Simulation summary

Within HSE06, AlAs₄GaMn₂O₁₆ (C2) is found to have a volume of the conventional unit cell of 743.0 Å³, a number of formula units Z of 2 and a volume per atom of 15.48 Å³.
CsO₃Ru (P6₃/mmc) was studied in r²SCAN+rVV10, where its volume of the conventional unit cell equals 180.3 Å³ and its number of atoms in the cell equals 10.
ordered Cd₀.₅Hg₀.₅S (Pmc2₁) was studied in PBEsol, where its volume of the conventional unit cell (8 atoms) equals 200.2 Å³.
Within r²SCAN, Ca6Al2O (C2/m) is found to have a volume of the conventional unit cell of 480.8 Å³ and a number of formula units Z of 2.
Sc₂Se₅Sn (P-1) was studied in rVV10, where its volume of the conventional unit cell equals 213.9 Å³ and its number of formula units Z equals 1.
Within MACE-MPA-0 (machine-learned potential), Al₅Ir (Pmmm) is found to have a volume of the conventional unit cell (6 atoms) of 90.24 Å³.
Within MACE-MPA-0 (machine-learned potential), AgIn₆Sb (P4/mmm) (remark: doubtful: it relaxed to a cell whose proportions differ from the given one's by over 8%) is found to have a volume of the conventional unit cell (Z = 1) of 207.9 Å³.
Within MACE-MPA-0 (machine-learned potential), AgO₈ScTe₂ (Cmmm) is found to have a volume of the conventional unit cell of 318.1 Å³ and a number of atoms in the cell of 24.
Within r²SCAN, Hg2Zn3Se5 (Imm2) is found to have a volume of the conventional unit cell (20 atoms) of 503.9 Å³ and a volume per atom of 25.20 Å³.
FeSe₄ (C2/m) was studied in PBEsol, where its volume of the conventional unit cell (10 atoms) equals 193.3 Å³.
Within r²SCAN, Ag₂CuSbSe₄ (I-42m) is found to have a volume of the conventional unit cell (Z = 2) of 412.4 Å³.
Li2AcAlTe3S (Cm) was studied in PBEsol, where its volume of the conventional unit cell (16 atoms) equals 420.6 Å³ and its volume per atom equals 26.29 Å³.
Within r²SCAN, F₆Pb₂Sn (C2/c) is found to have a volume of the conventional unit cell (Z = 4) of 655.2 Å³.
Within PET-OMat-S (machine-learned potential), Cs₂S₄SrZn₂ (C2/m) is found to have a volume of the conventional unit cell (18 atoms) of 522.0 Å³.
Within PBE, gamma-AlTi (P4/mmm) is found to have a volume of the conventional unit cell (2 atoms) of 32.45 Å³ and a volume per atom of 16.22 Å³.
Within HSE03, theta-TaN (P-6m2) is found to have a volume of the conventional unit cell (Z = 1) of 21.37 Å³.